{"formula": "ordered Cd0.5Hg0.5S", "sg": "Cm", "xc": "MACE-MPA-0 (machine-learned potential)", "unit cell volume (16 atoms) [Å³]": 427.5}
{"formula": "TiTaO4", "sg": "P-42_1m", "xc": "r2SCAN+U", "unit cell volume (12 atoms) [Å³]": 136.9}
{"formula": "CuAlSiO4", "sg": "R3c", "xc": "DFT (r2SCAN)", "unit cell volume (hexagonal axes) [Å³]": 2017, "number of atoms in the cell": 126}
{"formula": "Ni6H", "sg": "R-3", "xc": "DFT (r2SCAN)", "cell volume V (hexagonal axes) [Å³]": 195.9, "number of formula units Z": 3}
{"formula": "CdZnMo2O8", "sg": "P2", "xc": "DFT (LDA)", "unit cell volume [Å³]": 134.8, "number of atoms in the cell": 12, "volume per atom [Å³]": 11.24}
{"formula": "K5NaIn2NHS5", "sg": "P1", "xc": "DFT (r2SCAN)", "volume of the conventional unit cell (15 atoms) [Å³]": 402.9}
{"formula": "ordered In0.4Ga0.6P", "sg": "Cm", "xc": "hybrid DFT (HSE06)", "cell volume V (20 atoms) [Å³]": 446.8, "volume per atom [Å³]": 22.34}
{"formula": "Mg5CdTe3Se3", "sg": "Pmm2", "xc": "hybrid DFT (HSE06)", "cell volume V [Å³]": 284.0, "number of atoms in the cell": 12}
{"formula": "CuGa2AsTe2", "sg": "I-4m2", "xc": "hybrid DFT (HSE06)", "unit cell volume (12 atoms) [Å³]": 311.7}
{"formula": "Ba2ZrTiO6", "sg": "P4mm", "xc": "DFT (PBE)", "volume of the conventional unit cell [Å³]": 144.6, "number of atoms in the cell": 10, "volume per atom [Å³]": 14.46}
{"formula": "Hf3Nb2B6", "sg": "Cmmm", "xc": "DFT (r2SCAN)", "cell volume V [Å³]": 253.2, "number of formula units Z": 2, "volume per atom [Å³]": 11.51}
{"formula": "Ti4AuAsN2", "sg": "P-6m2", "xc": "DFT (LDA)", "unit-cell volume (8 atoms) [Å³]": 99.93}